[r2SCAN] CoNi2Pt [I4/mmm]: plasma frequency = 6.34 eV, RMS Fermi velocity = 4.18 ×10⁵ m/s, electrical resistivity times electron MFP = 6.44 ×10⁻¹⁶ Ω m², lowest plasma frequency ω_p = 6.32 eV, highest plasma frequency ω_p in any direction = 6.35 eV, ρ_0λ along the best axis = 6.35 ×10⁻¹⁶ Ω m²
[r2SCAN+rVV10] RbAgSnTe3 [P21/m]: plasma frequency = 0.55 eV, RMS Fermi velocity = 2.62 ×10⁵ m/s, electrical resistivity times electron MFP = 491 ×10⁻¹⁶ Ω m², lowest plasma frequency ω_p = 0.20 eV, highest plasma frequency ω_p in any direction = 0.82 eV, ρ_0λ along the best axis = 228 ×10⁻¹⁶ Ω m²
[r2SCAN] La2MgAu4Sn3 [P-4m2]: plasma frequency = 4.12 eV, RMS Fermi velocity = 6.63 ×10⁵ m/s, electrical resistivity times electron MFP = 20.6 ×10⁻¹⁶ Ω m², lowest plasma frequency ω_p = 3.87 eV, highest plasma frequency ω_p in any direction = 4.24 eV, ρ_0λ along the best axis = 18.2 ×10⁻¹⁶ Ω m²
[r2SCAN+U] Y2CoO5 [Pnma]: plasma frequency = 0.94 eV, RMS Fermi velocity = 1.92 ×10⁵ m/s, electrical resistivity times electron MFP = 118 ×10⁻¹⁶ Ω m², lowest plasma frequency ω_p = 0.40 eV, highest plasma frequency ω_p in any direction = 1.33 eV, ρ_0λ along the best axis = 65.0 ×10⁻¹⁶ Ω m²
[r2SCAN] TiTa5Ir2 [P-4m2]: plasma frequency = 3.90 eV, RMS Fermi velocity = 4.30 ×10⁵ m/s, electrical resistivity times electron MFP = 15.4 ×10⁻¹⁶ Ω m², lowest plasma frequency ω_p = 3.80 eV, highest plasma frequency ω_p in any direction = 4.08 eV, ρ_0λ along the best axis = 13.6 ×10⁻¹⁶ Ω m²
[r2SCAN] V2Mo2Al [C2/m]: plasma frequency = 2.98 eV, RMS Fermi velocity = 2.97 ×10⁵ m/s, electrical resistivity times electron MFP = 18.0 ×10⁻¹⁶ Ω m², lowest plasma frequency ω_p = 2.37 eV, highest plasma frequency ω_p in any direction = 3.70 eV, ρ_0λ along the best axis = 13.0 ×10⁻¹⁶ Ω m²
[r2SCAN] Y2RuB6 [Pbam]: plasma frequency = 1.55 eV, RMS Fermi velocity = 3.32 ×10⁵ m/s, electrical resistivity times electron MFP = 75.1 ×10⁻¹⁶ Ω m², lowest plasma frequency ω_p = 1.16 eV, highest plasma frequency ω_p in any direction = 1.73 eV, ρ_0λ along the best axis = 60.9 ×10⁻¹⁶ Ω m²
[r2SCAN+rVV10] Y5GaSe5 [C2/m]: plasma frequency = 1.10 eV, RMS Fermi velocity = 3.26 ×10⁵ m/s, electrical resistivity times electron MFP = 142 ×10⁻¹⁶ Ω m², lowest plasma frequency ω_p = 1.02 eV, highest plasma frequency ω_p in any direction = 1.21 eV, ρ_0λ along the best axis = 133 ×10⁻¹⁶ Ω m²
[r2SCAN] WCo [R-3m]: plasma frequency = 1.84 eV, RMS Fermi velocity = 1.50 ×10⁵ m/s, electrical resistivity times electron MFP = 24.4 ×10⁻¹⁶ Ω m², lowest plasma frequency ω_p = 1.67 eV, highest plasma frequency ω_p in any direction = 1.92 eV, ρ_0λ along the best axis = 21.7 ×10⁻¹⁶ Ω m²
[r2SCAN] Ti5C3As2 [R-3m]: plasma frequency = 3.68 eV, RMS Fermi velocity = 3.29 ×10⁵ m/s, electrical resistivity times electron MFP = 13.2 ×10⁻¹⁶ Ω m², lowest plasma frequency ω_p = 3.61 eV, highest plasma frequency ω_p in any direction = 3.81 eV, ρ_0λ along the best axis = 10.4 ×10⁻¹⁶ Ω m²
[r2SCAN] Ba5LaO6 [C2/m]: plasma frequency = 2.68 eV, RMS Fermi velocity = 5.52 ×10⁵ m/s, electrical resistivity times electron MFP = 38.7 ×10⁻¹⁶ Ω m², lowest plasma frequency ω_p = 2.43 eV, highest plasma frequency ω_p in any direction = 3.10 eV, ρ_0λ along the best axis = 30.0 ×10⁻¹⁶ Ω m²
[r2SCAN] Mg5Sn3 [Cmmm]: plasma frequency = 4.46 eV, RMS Fermi velocity = 7.75 ×10⁵ m/s, electrical resistivity times electron MFP = 20.6 ×10⁻¹⁶ Ω m², lowest plasma frequency ω_p = 3.89 eV, highest plasma frequency ω_p in any direction = 5.12 eV, ρ_0λ along the best axis = 16.5 ×10⁻¹⁶ Ω m²